Calculated properties

| compound | space group | system | method | result |
|---|---|---|---|---|
| ordered Mg$_{0.5}$Cd$_{0.5}$GeAs$_2$ | I-4 | at a pressure of 2 GPa | r²SCAN | softest optical mode frequency at q = 0 (negative if unstable) 55.31 cm^-1 |
| Rh<sub>6</sub>Si<sub>4</sub>Tm | P-6m2, no. 187 | (11-22) face | r²SCAN | E$_{surf}$ 2.13 J m⁻² |
| ScCuAu4 | P4/mmm | - | r²SCAN | electronic density of states at the Fermi level N(E$_F$) 0.34 per eV per atom |
| GaSb(110)/cubic LaAlO$_3$(110) interface | - | - | r²SCAN+rVV10 | interface separation energy 0.562 J m⁻²; minimum interfacial distance 1.92 Å; interface dipole (ID) 0.923 eV |
| Mg4Co7P6 | Im-3m | - | r²SCAN | average net Bader charge per Mg atom 1.65 e; average net Bader charge per Co atom -0.18 e; average net Bader charge per P atom -0.90 e |
| Cs$_2$Pa$_3$O$_8$ | C2/m | - | r²SCAN | net magnetization 0.040 T; spin polarization P at the Fermi energy 100 % |
| LaNiGa11 | C2/m | - | r²SCAN | average net Bader charge per La atom 1.47 e; average net Bader charge per Ni atom -0.39 e; average net Bader charge per Ga atom -0.10 e |
| LaY15Sc4 | P4/mmm | - | r²SCAN | 3d orbital population per Sc atom (occupied states) 1.6; occupied Sc 3d band center relative to the Fermi level -0.83 eV |